Computed values

PET-MAD-S 1.6 (machine-learned potential) run on rock salt zirconium(IV) carbide finished: conventional cell volume = 105.4 Å³, number of formula units Z = 4
PET-OMat-S (machine-learned potential) run on gold tin antimonide (AuSnSb) in #198 finished: cell volume = 308.3 Å³, number of atoms in the cell = 12